Computed values

Crystal; Space group; Functional; Result
Hf3MoC4; Pm-3m, No. 221; PBEsol+DMFT; electronic specific heat coefficient Cel/T 7.112 mJ/(mol K²)
Hf2V2C3N; C2/m, No. 12; PBEsol+DMFT; electronic specific heat coefficient Cel/T 6.136 mJ/(mol K²)
PdAgO2; Pmna, No. 53; PBEsol+DMFT; electronic specific heat coefficient Cel/T 5.092 mJ/(mol K²)
Y6PtO12; R-3, No. 148; DFT-r2SCAN; "S_vib(50 K) 21 J/(mol K); S_vib(100 K) 91 J/(mol K); S_vib(200 K) 251 J/(mol K); S_vib(298 K) 390 J/(mol K); S_vib(600 K) 682 J/(mol K); S_vib(1000 K) 916 J/(mol K)"
chalcopyrite BeGeN2; -; first-order quasi-harmonic phonons in HSE06 (with r²SCAN's k-mesh correction); "average linear thermal expansion coefficient at 300 K (HSE06) 3.7 ppm/K; mean linear thermal expansion coefficient from 300 to 1000 K calculated with HSE06 6.0 ppm/K; average Grüneisen parameter at 300 K (HSE06) 0.88; rate of pressure rise with temperature at constant volume (HSE06, 300 K) 2.30 MPa/K; HSE06 bulk modulus (Reuss average) at 300 K 206.1 GPa; heat capacity at constant pressure at 300 K by HSE06 58.0 J/(mol K)"
Sr2InGaO5; Cmc2_1, No. 36; DFT-r2SCAN; "S_vib(50 K) 13.5 J/(mol K); S_vib(100 K) 53.1 J/(mol K); S_vib(200 K) 136.8 J/(mol K); S_vib(298 K) 204.3 J/(mol K); S_vib(600 K) 344.7 J/(mol K); S_vib(1000 K) 455.4 J/(mol K)"
SrLa2SnO6; R-3, No. 148; DFT-r2SCAN; "Cv (T = 50 K) 45 J/(mol K); Cv (T = 100 K) 104 J/(mol K); Cv (T = 200 K) 175 J/(mol K); Cv (T = 298 K) 208 J/(mol K); Cv (T = 600 K) 237 J/(mol K); Cv (T = 1000 K) 245 J/(mol K)"
Mg16Al12Ge; Cm; DFT-r2SCAN; "energy above the convex hull 40 meV atom⁻¹; cohesive energy of the solid 2.58 eV atom⁻¹; N(EF) 0.36 per eV per atom; Sommerfeld constant without mass enhancement 24.6 mJ/(mol K²); ρ 2.29 g/cm^3"